Computed values

## Pb2NbO2(SeO3)2Cl in P21
vdW-DF3-opt2 results
cell volume V (28 atoms): 459.8 Å³

## Na3Fe(BO3)(PO4) in P21/m
r2SCAN+U results
cell volume V (26 atoms): 302.6 Å³

## NaSnSb in P63mc
rSCAN results
cell volume V (Z = 2): 191.8 Å³

## ScIr4Zn8 in I4/mmm
r2SCAN meta-GGA results
cell volume V (Z = 2): 397.3 Å³

## Zr3MoCN3 in Amm2
r2SCAN+SOC results
cell volume V (Z = 2): 188.7 Å³
volume per atom: 11.79 Å³

## Ru8Sn in I4/mmm
PET-OMat-S (machine-learned potential) results
cell volume V: 262.1 Å³
number of formula units Z: 2
volume per atom: 14.56 Å³

## Pt3HfS8 in P-3m1
r2SCAN+rVV10 results
cell volume V (12 atoms): 240.2 Å³

## NbW2Mo3 in C2/m
r2SCAN meta-GGA results
cell volume V: 193.3 Å³
number of formula units Z: 2
volume per atom: 16.11 Å³